Compound; Symmetry; Case; Theory; Electronic specific-heat coefficient γ [mJ/(mol K²)]
Na2CuSnCl6; R3; at 0.5 GPa; PBEsol+DMFT; 7.44